Computed values

HSE predicts that C14H18MgO (C2/c) has a theoretical band gap of 5.01 eV.
HSE predicts that NaInBr4 (P212121) has a theoretical band gap of 3.92 eV.
HSE predicts that rhombohedral AgBiTe2 (silver bismuth telluride) (R-3m, #166) has a theoretical band gap of 0.29 eV. In experiments on AgBiTe2 (rocksalt (B1), Fm-3m), the band gap is 0.3 eV.
r2SCAN+rVV10 gives monoclinic C5H7FO4 (P21/c, #14) a theoretical band gap of 5.26 eV.
mBJ predicts that stannite Cu2HgSnSe4 (I-42m) (remark: doubtful: so small a gap may close between the k-points) has a theoretical band gap of 0.02 eV. In experiments on it, the band gap is 0.17 eV (tetragonal).
GGA-PBEsol gives Mg2SSe (P-4m2) (+1.2% uniaxial strain along [001]) a theoretical band gap of 2.68 eV.
HISS predicts that tetragonal Ru2LaSi2B (P4/mmm, #123) has a theoretical band gap of 0.00 eV.
HSE predicts that orthorhombic LiNp2VO8 (lithium neptunium vanadium oxide) (Cmmm, #65) has a theoretical band gap of 0.94 eV.
r2SCAN+rVV10 predicts that Y5Bi4As (I4/mmm) has a theoretical band gap of 0.00 eV.
HSE gives RbBBr3 (Pnnm) a theoretical band gap of 5.26 eV.
HSE gives K2ThRe2N6 (C2/m) a theoretical band gap of 2.27 eV.
r²SCAN predicts that CsRbIn2O2 (Cm) has a theoretical band gap of 1.08 eV.